First-principles data

* ZrVSi/CdSe(0001) metal-semiconductor junction: r2SCAN interfacial energy -0.63 J m-2
* tetragonal Rh<sub>6</sub>CoNiAl<sub>8</sub> [I4/mmm], (001)-plane biaxial strain: -1.5%: r²SCAN+rVV10 N(E) within ~0.4 eV of E<sub>F</sub> 0.353 states/eV per atom, strain energy per atom 6.733 meV atom⁻¹, direction-averaged in-plane stress σ<sub>ip</sub> (positive for tension) -5.210 GPa
* triclinic NaZnHP<sub>2</sub>O<sub>7</sub> [P-1]: r2SCAN Froehlich coupling parameter of the electron polaron 2.62, e⁻ polaron binding energy 188 meV, electron-polaron mass m<sub>pol</sub> 0.82 m_e, hole Fröhlich parameter α<sub>h</sub> 9.85, effective LO phonon energy ħω_LO 69 meV
* InO [I4/mmm]: r2SCAN enthalpy of formation -1.54 eV atom⁻¹
* SrMg6Al2 [P4/mmm]: HSE06 calculated energy gap 0.00 eV
* Ag2Ga2Se3S [C2], Ga on Ag's site, in the growth that favours it most: r²SCAN with HSE06 band edges (remark: further charges may be stable) defect formation energy at the valence band maximum (q = +2) -0.78 eV, defect formation energy at the valence band maximum (q = +1) 0.33 eV, defect formation energy at the valence band maximum (q = 0) 1.46 eV
* orthorhombic CaPtGa [Pnma], (100) surface, terminated by Ca over Ga: r2SCAN mean of the two principal surface stresses (tension positive) 1.5 N/m
* tetragonal ordered Al<sub>2</sub>CSe<sub>0.5</sub>S<sub>0.5</sub> [I-4], point defect Ag<sub>Al</sub>: the study of a defect (r²SCAN, along one configuration coordinate) FWHM of the defect emission band at 300 K 0.31 eV, defect Huang-Rhys factor S 5.7